DFT results

Crystal	Space group	Functional	Unit cell volume [Å³]	Number of atoms in the cell	Volume per atom [Å³]
SnGaIr	P4/nmm, no. 129	DFT-r2SCAN	115.3	6	19.21